We ran r²SCAN on Ti6MoIr [Pm-3, No. 200] and found that its mean atomic volume is 16.0 Å³/atom.